First-principles data

We ran PBEsol on Pb7Bi4Se13 (space group No. 12) and found that its unit cell volume is 1370 Å³ and its number of atoms in the cell is 48.
When PtMoO5 (space group No. 2) is calculated with r2SCAN+rVV10, the unit cell volume (Z = 10) is 795.9 Å³.
When HfNb2S9 (space group No. 11) is calculated with vdW-DF-cx, the unit cell volume is 435.8 Å³, the number of atoms in the cell is 24 and the volume per atom is 18.16 Å³.
When RuRh (space group No. 123) is calculated with PBE, the unit cell volume is 28.10 Å³ and the number of formula units Z is 1.